rhombohedral KErS$_{2}$(0001)/wurtz-stannite AgCd$_{2}$GaS$_{4}$(010) interface; r2SCAN+rVV10; ideal work of separation: 0.328 J m-2; shortest nearest-neighbor distance across the interface: 3.30 Å; interfacial dipole: -2.49 eV
hexagonal Ti$_{2}$AlC(0001)/orthorhombic molybdenum trioxide (100) interface; r2SCAN+rVV10 (remark: this method failed a lab check: work of separation); ideal work of separation: 4.98 J m-2
tetragonal germanium dioxide (110)/monoclinic gallium oxide (100) interface; r2SCAN+rVV10; ideal work of separation: 0.633 J m-2; shortest nearest-neighbor distance across the interface: 2.09 Å; interfacial dipole: -0.991 eV
tetragonal yttrium disilicide (001)/cubic barium oxide (100) interface; r2SCAN+rVV10 (remark: this method failed a lab check: work of separation); ideal work of separation: 1.19 J m-2